Calculated properties

SrMgLa2O5 (Immm, #71)
functional: PBEsol
volume of the unit cell (18 atoms): 266.7 Å³

V2BC (Amm2, #38)
functional: MACE-MPA-0 (machine-learned potential)
volume of the conventional unit cell: 69.75 Å³
number of atoms in the cell: 8
volume per atom: 8.719 Å³

YTiZr6Cu4 (I4mm, #107)
functional: r²SCAN
volume of the unit cell: 464.7 Å³
number of formula units Z: 2
volume per atom: 19.36 Å³

Cs3Ag2Cl5 (P-4m2, #115)
functional: r2SCAN+rVV10
unit cell volume (Z = 1): 307.3 Å³

Cs2NaRh3F12 (R-3m, #166)
functional: r²SCAN
volume of the unit cell (hexagonal axes): 888.8 Å³
number of formula units Z: 3
volume per atom: 16.46 Å³

moganite (SiO2)
functional: PBEsol
conventional cell volume: 469.1 Å³
number of formula units Z: 12

BeCo2Si (P4/mmm, #123)
functional: LDA
conventional cell volume: 36.56 Å³
number of formula units Z: 1

pyrite-type FeTe2 (Pa-3)
functional: PBEsol
unit cell volume (Z = 4): 235.0 Å³